Simulation summary

compound & symmetry & method & frequency of the strongest IR mode [cm^-1] & band strength A of the most intense IR absorption [km/mol] & IR intensity summed over all modes [km/mol] & highest polar longitudinal optical phonon frequency [cm^-1] \\
\hline
MgCa2Sb2 & Cmc2_1 & r2SCAN+rVV10 and r2SCAN & 158 & 421 & 1570 & 290 \\
SrBiO3 & C2/c & r²SCAN & 416 & 709 & 5014 & 587 \\